Computed values

With PBE, we obtain for half-Heusler FeZrTe a magnetic moment per formula unit of 0.00 μB.
With r²SCAN, we obtain for monoclinic Fe3Pt6Mn2Ni [#12] (remark: not the ground state) a total magnetic moment of 21.71 μB/formula unit.
With r²SCAN, we obtain for orthorhombic Ca2RuNbO7 [#46] a net magnetic moment of 0.00 μB per formula unit.
Calculations on BaMo(PO4)2 [P-3] with r2SCAN+U yield a total magnetic moment of 2.00 μB/formula unit.
Calculations on orthorhombic V5SiC2 [#63] with r²SCAN yield a net magnetic moment of 0.00 μB/formula unit.
Calculations on SrBaHfVO6 [F-43m] with r²SCAN (remark: another spin order may be lower) yield a net moment of 1.0 μB/formula unit.
With PBE, we obtain for tetragonal chromium tantalate [#119] (remark: another spin order may be lower) a magnetic moment of 3.00 μB/formula unit.
With r²SCAN, we obtain for tetragonal Li2BaSrN2 [#115] a net magnetisation of 0.00 μB per formula unit.
With HSE06, we obtain for hexagonal Mn3FeGaS6 [#173] a M_tot per f.u. of 0.00 μ_B.
With r²SCAN, we obtain for tetragonal CaFe4B4 [#86] a net magnetic moment of 0.00 μB per formula unit.
Calculations on tetragonal Sc4NiAu3 [#123] with r²SCAN yield a magnetic moment of 0.00 μB per formula unit.
Calculations on FePd7 [Fm-3m] with PBEsol yield a magnetic moment of 5.19 μB per formula unit.
With r2SCAN+rVV10, we obtain for Ti2InC [P63/mmc] a M_tot per f.u. of 0.00 μ_B.
Calculations on ZnGe2Se [Pmn21] with HSE06 yield a net magnetisation of 0.00 μB per formula unit.
Calculations on hexagonal lithium barium phosphate [#173] with r²SCAN yield a magnetic moment of 0.00 μB/formula unit.
Calculations on cubic UFe4Al [#216] with PBEsol (remark: doubtful; another spin order may be lower) yield a M_tot per f.u. of 4.35 μ_B.